Computed values

Compound  Space group  Case  Method  Remark  Result
BiGaTeO₆  P312, no. 149  n-type carriers  HSE06+SOC  -  maximum PF/τ at 300 K 4.8 ×10¹⁰ W/(m K² s); maximum PF/τ at 600 K 15 ×10¹⁰ W/(m K² s); maximum PF/τ at 900 K 28 ×10¹⁰ W/(m K² s)
YCuZrS₄  Imma, no. 74  -  r2SCAN meta-GGA  -  shear modulus 35 GPa; elastic modulus (E) 91 GPa
Zn2GaO2N  Cmc21  Tm on Zn's site  r2SCAN with HSE06 band edges  further charges may be stable; 4f levels left out  E(+/0) - E_VBM 2.61 eV; E_CBM - E(+/0) 0.03 eV
Heusler Ru₂TiSn  -  hydrogen interstitial defect (Hᵢ), at the allowed chemical potentials that minimize its formation energy  r2SCAN with HSE06 band edges  -  E_form at the VBM (q = +1) 1.73 eV; E_form at the VBM (q = 0) 2.31 eV
Sc₂InSe  R3̄m, no. 166  indium-site tin (SnIn), 1 out of 7  r2SCAN meta-GGA  -  D(E) averaged from about 0.4 eV below to about 0.4 eV above E_F 0.452 states/eV per atom
Bi₇Ta₃O₁₈  P1, no. 1  oxygen-site nitrogen (NO), at (0.12, 0.51, 0.43) on Wyckoff site 1a, growth optimized to form this defect  r2SCAN with HSE06 band edges  -  ΔH_f (E_F = E_VBM + E_g/2) 2.71 eV
Rb₃Ce₂SnS₆  C2/m, no. 12  -  r2SCAN+rVV10  -  shear modulus 23.1 GPa; elastic modulus (E) 58.9 GPa; lateral contraction ratio ν 0.27; density 4.08 g/cm^3; bulk modulus under hydrostatic loading 42.9 GPa; universal anisotropy index A^U 0.87
Rh₃Sb  Pmmn, no. 59  -  r2SCAN meta-GGA  the magnetic order is undecided  largest site-resolved magnetic moment 0.36 μB; saturation magnetization 0.14 T; abs((N_↑ − N_↓)/(N_↑ + N_↓)) at E_F 20 %; magnetic energy difference ΔE = E_other − E_FM (lowest-energy other order) 0.0 meV per magnetic atom
Pb2SeS  P4mm  -  DFT-LDA  -  average volume per atom 26.2 Å³/atom
K₂PtAs₂  Cmcm, no. 63  300 K  r2SCAN+rVV10  -  median MFP of heat-carrying phonons 18 nm; median group velocity v_g of the heat carriers 1.5 km/s; median lifetime of heat-carrying phonons 11 ps
LuTaC2  R-3m  gap: HSE06  PBEsol, with independent particles  -  thickness for OD 3 at 193 nm 53 nm; n_film(193 nm) 2.26; thin-film extinction coefficient (k) at λ = 193 nm 1.96
Hf4Fe3Ru  P4/mmm  -  r2SCAN meta-GGA  -  magnetic moment 0.00 μ_B/atom